Task: estimate the r2SCAN meta-GGA result for Ca₃Ni₈Pd (R-3m).
Answer: volume of the conventional unit cell (hexagonal axes) 528.1 Å³, number of formula units Z 3 and volume per atom 14.67 Å³

Q: What does r2SCAN meta-GGA give for Mn2SnN3 (Cmc21)?
A: The cell volume V (Z = 4) is 313.2 Å³ and the volume per atom is 13.05 Å³.

Q: What does HSE06+D3 give for HfSnS4 (C2/m)?
A: The cell volume is 279.6 Å³, the number of atoms in the cell is 12 and the volume per atom is 23.30 Å³.

Task: estimate the DFT (PBEsol) result for Au₂BaInZn (F222).
Answer: unit cell volume 477.5 Å³ and number of atoms in the cell 20

Task: estimate the rSCAN result for TiSiC2 (R3m).
Answer: cell volume (hexagonal axes, Z = 3) 140.1 Å³

Q: What does optB88-vdW give for As2O3 (Fdd2)?
A: The conventional cell volume (40 atoms) is 700.0 Å³.

Task: estimate the DFT (PBEsol) result for ordered Zr₀.₇₅Ti₀.₂₅As (P3m1).
Answer: unit cell volume (8 atoms) 152.6 Å³

Q: What does PET-OMAD-S (machine-learned potential) give for Hf3Ru2Pd (P4/mmm)?
A: The cell volume V is 101.8 Å³ and the number of atoms in the cell is 6.

Q: What does r2SCAN meta-GGA give for ZrIrFe (Imma)?
A: The unit cell volume (Z = 4) is 190.9 Å³ and the volume per atom is 15.91 Å³.

Task: estimate the r2SCAN meta-GGA result for AgAl₃As₂Te₂ (P-4m2).
Answer: cell volume 212.7 Å³ and number of formula units Z 1

Task: estimate the SevenNet-0 (machine-learned potential) result for CsF₆LiPd (P312).
Answer: unit cell volume (Z = 1) 163.9 Å³

Q: What does r2SCAN meta-GGA give for Ga₂O₆Ti₇ (C2/m)?
A: The unit-cell volume is 354.6 Å³ and the number of atoms in the cell is 30.

Q: What does PET-OMat-S (machine-learned potential) give for ordered Ge₀.₂Si₀.₈C (R3m)?
A: The unit-cell volume (hexagonal axes, 30 atoms) is 324.4 Å³.

Q: What does DFT (PBEsol) give for CaSi₄U (Cm) (remark: not the ground state)?
A: The unit cell volume (Z = 8) is 881.2 Å³ and the volume per atom is 18.36 Å³.

Task: estimate the r2SCAN+U result for FeIn2AlO6 (Ibca).
Answer: cell volume 904.8 Å³ and number of atoms in the cell 80

Q: What does PBE+D3 give for ilmenite CoO₃Ti (remark: D3 may have made this false)?
A: The conventional cell volume (hexagonal axes) is 304.5 Å³ and the number of formula units Z is 6.

Q: What does vdW-DF3-opt1 give for LaS₂Y (R3m)?
A: The cell volume V (hexagonal axes, Z = 3) is 275.1 Å³ and the volume per atom is 22.92 Å³.

Task: estimate the MACE-MPA-0+D3(BJ) (machine-learned potential) result for AlInO₃ (Cm).
Answer: unit-cell volume (20 atoms) 224.9 Å³

Task: estimate the SevenNet-0 (machine-learned potential) result for Li₄NbO₁₂Ta₃ (Im-3m).
Answer: volume of the conventional unit cell 500.8 Å³, number of formula units Z 2 and volume per atom 12.52 Å³

Task: estimate the r2SCAN meta-GGA result for AlBiLa₂O₆ (C2/m).
Answer: cell volume V (Z = 2) 275.0 Å³ and volume per atom 13.75 Å³

Q: What does BEEF-vdW give for AgAl₇ (P4/mmm)?
A: The volume of the conventional unit cell (8 atoms) is 133.1 Å³.

Task: estimate the PET-MAD-S 1.6 (machine-learned potential) result for CdHg₃S₂SeTe (Cm).
Answer: conventional cell volume 465.2 Å³ and number of atoms in the cell 16

Task: estimate the r2SCAN meta-GGA result for Y6C2Te3Se (C2/m).
Answer: cell volume 572.9 Å³, number of formula units Z 2 and volume per atom 23.87 Å³

Task: estimate the HSEsol result for Ba₂Cl₂Cu₃O₄ (I4/mmm).
Answer: volume of the unit cell (22 atoms) 412.1 Å³

Task: estimate the DFT (PBE) result for Co₅NbTa₂Ti₂ (P4/mmm).
Answer: unit-cell volume 137.2 Å³ and number of formula units Z 1

Task: estimate the r2SCAN meta-GGA result for Au₂Ni₄Si₇ (C2/m).
Answer: unit-cell volume (26 atoms) 358.0 Å³

Q: What does SevenNet-0 (machine-learned potential) give for Ti6C5O (C2/m)?
A: The unit-cell volume (Z = 2) is 242.1 Å³ and the volume per atom is 10.09 Å³.

Q: What does DFT (PBEsol) give for bcc Ca?
A: The conventional cell volume is 80.98 Å³ and the number of atoms in the cell is 2.

Task: estimate the PET-OMAD-S+D3(BJ) (machine-learned potential) result for Bi₂Sb₂Se₃Te₃ (Pm).
Answer: unit cell volume 279.8 Å³ and number of formula units Z 1

Q: What does r2SCAN meta-GGA give for RuSi₃₁ (I-43m)?
A: The cell volume is 1286 Å³, the number of atoms in the cell is 64 and the volume per atom is 20.09 Å³.

Q: What does SevenNet-l3i5 (machine-learned potential) give for OP₂Si₂ (Cmc2₁)?
A: The unit cell volume (20 atoms) is 364.7 Å³.

Task: estimate the HSE06 hybrid DFT result for Ca₂InLaS₄ (P2/m).
Answer: cell volume V 205.0 Å³, number of formula units Z 1 and volume per atom 25.63 Å³